Computed values

HSE06 with spin–orbit coupling predicts that holes in BaGe₂Li (Pnma, no. 62) has a highest power factor over relaxation time (300 K) of 0.0067 ×10¹⁰ W/(m K² s), a highest power factor over relaxation time (600 K) of 0.038 ×10¹⁰ W/(m K² s) and a highest power factor over relaxation time (900 K) of 0.16 ×10¹⁰ W/(m K² s).
HSE06 with spin–orbit coupling predicts that electrons in Ba₃In₂O₁₆P₄ (P2₁/c, no. 14) has a highest power factor over relaxation time (300 K) of 2.9 ×10¹⁰ W/(m K² s), a highest power factor over relaxation time (600 K) of 8.0 ×10¹⁰ W/(m K² s) and a highest power factor over relaxation time (900 K) of 15 ×10¹⁰ W/(m K² s).